Compound, Space group, System, Method, Remark, Result
K(100) (Im3̄m) on a LiOH(001) (P4/nmm) substrate, -, -, r²SCAN+rVV10, -, shortest nearest-neighbour distance across the interface 2.63 Å; interfacial dipole shift 1.45 eV
Hg2InSe, C2/m, -, r²SCAN+rVV10, -, interband part of Im ε(ω) at a photon energy of 3 eV 15; interband part of Im ε(ω) at a photon energy of 5 eV 5.5
ZrFeAl₃, Pnma, -, DFT-r2SCAN, -, d(log moment)/d(log volume) 1.53; hydrostatic bulk modulus 108 GPa
Hf₃Pd₂In₃, P6̄2m, -, DFT-r2SCAN, -, Fermi-level density of states g(E_F) in the presence of SOC 0.56 per eV per atom
ScAu₂Zn, P4/mmm, -, DFT-r2SCAN, -, R at λ = 450 nm 53 %; R at λ = 550 nm 56 %; R at λ = 633 nm 57 %; R at λ = 650 nm 59 %
Ba2Nb2O7, C2/m, electrons, HSE06 + SOC, -, absolute Seebeck coefficient S(T = 300 K) at doping level N = 1e+18 cm⁻³ -446 μV K⁻¹; absolute Seebeck coefficient S(T = 300 K) at doping level N = 1e+19 cm⁻³ -256 μV K⁻¹; absolute Seebeck coefficient S(T = 300 K) at doping level N = 1e+20 cm⁻³ -128 μV K⁻¹; absolute Seebeck coefficient S(T = 300 K) at doping level N = 1e+21 cm⁻³ -52 μV K⁻¹
Ag2GeO3, Cmc21, -, DFT-r2SCAN, -, "maximum thickness-shear electromechanical coupling coefficient k² 13.7 %; maximum clamped-film piezoelectric constant e_31,f 1.29 C/m2; largest energy harvesting figure of merit e_31,f²/ε 8.4 GPa"
monolayer SnSe₂/PdTe₂, -, -, r²SCAN+rVV10, -, rigid work of separation 0.282 J/m2; interfacial spacing 3.315 Å; work function Φ of the contact 4.798 eV; vacuum-level shift ΔE_vac upon sheet adsorption 0.465 eV
Y₂Fe₃Si₅, P4/mnc, -, DFT-r2SCAN, -, shear modulus of elasticity 107 GPa; modulus of elasticity 256 GPa; Poisson coefficient 0.19; density 5.52 g/cm3; hydrostatic bulk modulus 139 GPa; universal anisotropy 0.13
Sr₈AsP₅, I4̄, -, r²SCAN+rVV10, -, average QTAIM charge of Sr 1.39 e; average QTAIM charge of As -1.78 e; average QTAIM charge of P -1.86 e
V₆W₅Ge, Immm, -, DFT-r2SCAN, -, CIE L* 79; CIELAB a* 2; b* coordinate in CIELAB colour space 2; CIELAB chroma 3
Sc₄Mn₂Fe₂Si₃Ge, Pm, "m/n superlattice, m = 2, n = 2", DFT-HSE06, doubtful: it includes the strain energy of another functional's geometry, formation enthalpy -0.6 eV atom⁻¹
MgRuCuGa, F4̄3m, -, DFT-r2SCAN, -, formation enthalpy -0.2 eV atom⁻¹
Rb₂NaHoF₆, I4/m, Rb-site vacancy, r²SCAN with HSE06 band edges, further charges may be stable, number of unpaired electrons (q = 0) 1; number of unpaired electrons (q = -1) 0.00
Mg2SeTe, R-3m, -2.4% biaxial strain in the (0001) plane, DFT-HSE06, -, calculated band gap 0.9 eV
Cd2GeP4, Pnma, -, HSE06 + SOC, -, intrinsic σ/τ along the a axis at 600 K 4.2e-05 ×10¹⁸ per Ω m s; intrinsic σ/τ along the a axis at 900 K 0.0048 ×10¹⁸ per Ω m s; intrinsic b-axis conductivity per unit relaxation time (σ_b/τ) at T = 600 K 4.1e-05 ×10¹⁸ per Ω m s; intrinsic b-axis conductivity per unit relaxation time (σ_b/τ) at T = 900 K 0.0047 ×10¹⁸ per Ω m s; σ_cc/τ at zero doping and T = 600 K 2.8e-05 ×10¹⁸ per Ω m s; σ_cc/τ at zero doping and T = 900 K 0.0030 ×10¹⁸ per Ω m s